First-principles data

When MnSc2HfSe6 (space group P31c) is calculated with r2SCAN+rVV10, the cell volume (20 atoms) is 473.0 Å³.
When Cu3AlS4 (space group I-42m) is calculated with DFT-r2SCAN, the cell volume (Z = 2) is 286.4 Å³ and the volume per atom is 17.90 Å³.
We ran DFT-PBEsol on PbAl₂S₄ (space group Cccm, orthorhombic) and found that its cell volume (Z = 4) is 630.1 Å³ and its volume per atom is 22.50 Å³.
When SrVBi₂ (space group I4/mmm, tetragonal) is calculated with SevenNet-0 (machine-learned potential), the cell volume (16 atoms) is 478.9 Å³.